Q: What does DFT-r2SCAN give for LuCoAl (#38) (remark: the magnetic order is undecided)?
A: The magnetic moment is 0.00 μB per formula unit.

Q: What does DFT-r2SCAN give for matlockite-type BaIF (#129)?
A: The total spin moment is 0.00 μB per formula unit.

Task: estimate the DFT-PBEsol result for Fe3GeS4O (#187) (remark: another spin order may be lower).
Answer: total magnetic moment per formula unit 10.94 μB

Task: estimate the r²SCAN+rVV10 result for NpO2F2 (#166) (remark: the magnetic order is undecided).
Answer: total spin moment per formula unit 0.00 μB

Q: What does DFT-r2SCAN give for SrPtF6 (#166)?
A: The total spin moment per formula unit is 0.00 μB.

Q: What does DFT-r2SCAN give for EuBe2Ge2 (#139)?
A: The total spin moment per formula unit is 6.99 μB.

Q: What does DFT-PBE give for InCl (P63/mmc)?
A: The total magnetic moment is 0.00 μB per formula unit.

Q: What does r²SCAN+U give for CsFeP2O7 (#14)?
A: The magnetic moment per formula unit is 0.00 μB.

Task: estimate the r²SCAN+rVV10 result for BaPdSc2O6 (P21/c).
Answer: net magnetisation 0.00 μB per formula unit

Q: What does HSEsol give for Na2MnO3 (#12) (remark: not the ground state)?
A: The net magnetic moment is 3.0 μB/formula unit.

Task: estimate the r²SCAN+rVV10 result for BaCuSi2P3 (P21/m).
Answer: net magnetisation 0.00 μB per formula unit

Q: What does DFT-r2SCAN give for Ba5SrAuScHf2Ti2O18 (#8)?
A: The total spin moment per formula unit is 0.00 μB.